crystal & space group & functional & remark & calculated extent of unoccupied surface states into the band gap [eV] & calculated extent of occupied surface states into the band gap [eV] & calculated energy range of the band gap covered by surface states [eV] \\
\hline
Ga4SnSb2Te & I-42m & a search for surface states (r2SCAN+rVV10) & may differ on a face or cut of like energy; a narrow gap among heavy atoms, without spin-orbit coupling & 0.00 & 0.00 & 0.00 \\
GaAl3N4 & Pm & a search for surface states (r2SCAN) & may differ on a face or cut of like energy & 0.89 & 0.33 & 1.22 \\
pyrochlore Er2Hf2O7 & - & a search for surface states (r2SCAN) & a learned potential puts a cut that couldn't be used 0.32 J/m² lower; 4f levels left out & 1.14 & 0.70 & 1.84 \\
Cu2InBS4 & I-4 & a search for surface states (r2SCAN) & - & 0.00 & 0.00 & 0.00 \\
stannite-type Cu2ZnSiTe4 & - & a search for surface states (r2SCAN+rVV10) & may differ on a face or cut of like energy; a narrow gap among heavy atoms, without spin-orbit coupling & 0.00 & 0.00 & 0.00 \\